{"formula": "a-O0.7143Ta0.2857", "case": "selenium incorporated on the oxygen site, average over sites", "xc": "HSE06", "remark": "this method missed its lab check; a learned potential made the glass", "vertical defect level above E_v, charge state -1 to 0 [eV]": 3.58, "vertical charge transition level below the CBM, charge -1 to 0 [eV]": 1.31}
{"formula": "a-Si–N (42.9 at.% Si and 57.1 at.% N)", "case": "selenium incorporated on the nitrogen site, average over sites", "xc": "HSE06", "remark": "this method missed its lab check in oxides; a learned potential made the glass", "vertical defect level above E_v, charge state +2 to +1 [eV]": 1.07, "vertical charge transition level below the CBM, charge +2 to +1 [eV]": 3.10, "vertical defect level above E_v, charge state 0 to +1 [eV]": 0.72, "vertical charge transition level below the CBM, charge 0 to +1 [eV]": 3.45, "vertical defect level above E_v, charge state 0 to -1 [eV]": 3.34, "vertical charge transition level below the CBM, charge 0 to -1 [eV]": 0.83}
{"formula": "a-O0.6667Sn0.3333", "case": "carbon incorporated on the oxygen site, average over sites", "xc": "HSE06", "remark": "this method missed its lab check; a learned potential made the glass; only 3 of 6 sites gave a value", "vertical defect level above E_v, charge state 0 to +1 [eV]": 1.10, "vertical charge transition level below the CBM, charge 0 to +1 [eV]": 1.18}
{"formula": "a-O0.6Sc0.4", "case": "carbon incorporated on the scandium site, average over sites", "xc": "HSE06", "remark": "this method missed its lab check; a learned potential made the glass", "vertical defect level above E_v, charge state 0 to +1 [eV]": 2.09, "vertical charge transition level below the CBM, charge 0 to +1 [eV]": 3.39, "vertical defect level above E_v, charge state -1 to 0 [eV]": 0.76, "vertical charge transition level below the CBM, charge -1 to 0 [eV]": 4.72}